Calculated properties

compound	symmetry	method	result
scheelite LuPO4	-	PBE	total spin moment 0.00 μB per formula unit
BaTiOF4	Cc	r2SCANh	total spin moment per formula unit 0.00 μB